DFT results

compound & space group & system & theory & result & experimental value \\
\hline
ZrF4 & P2_1/c, #14 & - & r2SCAN & ρ_calc 4.62 g/cm3; energy relative to competing phases -1166 meV/atom; E_coh per atom 5.89 eV/atom & ZrF4 (C2/c): density = 4.5 g/cm³, cohesive energy = 5.85 eV per atom (heats of formation) \\
CuAu-ordered InGaSb2 & P-4m2 & +2% biaxial strain in the (001) plane & RPBE & wavenumber of the lowest-lying optical phonon at the Brillouin zone centre (negative if imaginary) 47.05 cm⁻¹ & - \\
CaMg2Sb2 & P-3m1 & -0.5% biaxial strain in the (0001) plane & HSE06 & calculated bandgap 1.37 eV & - \\
SeS2 & C2, #5 & - & PET-OMat-S+D3(BJ) (machine-learned potential) & bulk modulus B 18 GPa & - \\